{"compound": "Mg5CdS6", "space_group": "C2/m", "system": "(010) surface plane, 16.6 Å thick", "method": "LDA", "remark": "doubtful: it includes the strain energy of another functional's geometry", "surface energy γ [J/m^2]": 1.08}
{"compound": "NbPt4", "space_group": "Imma", "method": "r²SCAN", "absorptive part of the interband relative permittivity at 3 eV": 29, "absorptive part of the interband relative permittivity at 5 eV": 8.2}